Calculated properties

r2SCAN+rVV10 run on Rb3TbAc2Se6 in C2/m (remark: 4f levels left out) finished: distance to the convex hull = 13 meV atom⁻¹, volumetric mass density = 5.46 g/cm3, ΔH_f (incl. SOC) = -2.050 eV per atom
r2SCAN+rVV10 run on C6H16BrN in P21 finished: distance to the convex hull = 50 meV atom⁻¹, crystal binding energy relative to isolated atoms = 4.01 eV per atom, volumetric mass density = 1.44 g/cm3